Calculated properties

Ba2Bi2La2P (space group I4/mmm, No. 139) by r2SCAN+rVV10 → E_hull 121 meV atom⁻¹, cohesive energy per atom 4.33 eV atom⁻¹, total DOS at the Fermi energy 0.64 per eV per atom, Sommerfeld parameter γ from the bare DOS at E_F 10.64 mJ/(mol K²), ρ 5.99 g/cm3, SOC-corrected formation energy -1.236 eV atom⁻¹
BaGaIn (space group P-6m2, No. 187) by r²SCAN → E_hull 47 meV atom⁻¹, cohesive energy per atom 2.99 eV atom⁻¹, total DOS at the Fermi energy 0.52 per eV per atom, Sommerfeld parameter γ from the bare DOS at E_F 3.72 mJ/(mol K²), ρ 5.45 g/cm3
SrNiZn2Ga (space group Imm2) by r²SCAN → E_hull 104 meV atom⁻¹, cohesive energy per atom 2.71 eV atom⁻¹, total DOS at the Fermi energy 0.44 per eV per atom, Sommerfeld parameter γ from the bare DOS at E_F 5.20 mJ/(mol K²), ρ 6.08 g/cm3
NiRhSi4 (space group R-3m, No. 166) by r²SCAN → E_hull 30 meV atom⁻¹, cohesive energy per atom 5.23 eV atom⁻¹, total DOS at the Fermi energy 0.16 per eV per atom, Sommerfeld parameter γ from the bare DOS at E_F 2.28 mJ/(mol K²), ρ 5.43 g/cm3
Au8GaSc2 (space group Immm, No. 71) by r²SCAN → E_hull 63 meV atom⁻¹, cohesive energy per atom 3.97 eV atom⁻¹, total DOS at the Fermi energy 0.27 per eV per atom, Sommerfeld parameter γ from the bare DOS at E_F 7.0 mJ/(mol K²), ρ 14.45 g/cm3, SOC-corrected formation energy -0.506 eV atom⁻¹
Rh3Sb2Te2 (space group P2_1/c, No. 14) by r²SCAN → E_hull 79 meV atom⁻¹, cohesive energy per atom 4.13 eV atom⁻¹, total DOS at the Fermi energy 0.41 per eV per atom, Sommerfeld parameter γ from the bare DOS at E_F 6.72 mJ/(mol K²), ρ 8.83 g/cm3, SOC-corrected formation energy -0.415 eV atom⁻¹
MgNi6Zn5 (space group Immm, No. 71) by r²SCAN → E_hull 16 meV atom⁻¹, cohesive energy per atom 3.31 eV atom⁻¹, total DOS at the Fermi energy 0.28 per eV per atom, Sommerfeld parameter γ from the bare DOS at E_F 7.8 mJ/(mol K²), ρ 8.22 g/cm3
La3Pd2Au9 (space group Immm) by r²SCAN → E_hull 43 meV atom⁻¹, cohesive energy per atom 4.33 eV atom⁻¹, total DOS at the Fermi energy 0.33 per eV per atom, Sommerfeld parameter γ from the bare DOS at E_F 11.1 mJ/(mol K²), ρ 13.33 g/cm3, SOC-corrected formation energy -0.706 eV atom⁻¹
Sc2MnSn2 (space group C2/m) by r²SCAN → E_hull 60 meV atom⁻¹, cohesive energy per atom 4.06 eV atom⁻¹, total DOS at the Fermi energy 0.43 per eV per atom, Sommerfeld parameter γ from the bare DOS at E_F 5.05 mJ/(mol K²), ρ 5.76 g/cm3, SOC-corrected formation energy -0.504 eV atom⁻¹
WMnIr2 (space group I4/mmm) by r²SCAN → E_hull 56 meV atom⁻¹, cohesive energy per atom 6.69 eV atom⁻¹, total DOS at the Fermi energy 0.64 per eV per atom, Sommerfeld parameter γ from the bare DOS at E_F 6.04 mJ/(mol K²), ρ 18.12 g/cm3, SOC-corrected formation energy -0.328 eV atom⁻¹
CuNbS3 (space group Cmcm, No. 63) by r²SCAN → E_hull 79 meV atom⁻¹, cohesive energy per atom 4.65 eV atom⁻¹, total DOS at the Fermi energy 0.07 per eV per atom, Sommerfeld parameter γ from the bare DOS at E_F 0.85 mJ/(mol K²), ρ 5.06 g/cm3
IrNi2Sc3 (space group P-3m1, No. 164) by r²SCAN → E_hull 3 meV atom⁻¹, cohesive energy per atom 5.46 eV atom⁻¹, total DOS at the Fermi energy 0.57 per eV per atom, Sommerfeld parameter γ from the bare DOS at E_F 8.10 mJ/(mol K²), ρ 7.69 g/cm3, SOC-corrected formation energy -0.697 eV atom⁻¹